HSE06 predicts that hexagonal Mg₂V₃O₈ (P6₃mc) (remark: the magnetic order is undecided) has a magnetic moment of 3.00 μB per formula unit.

r²SCAN predicts that orthorhombic ErYAl (Pnma) (remark: 4f moments left out) has a net moment of 0.00 μB/formula unit.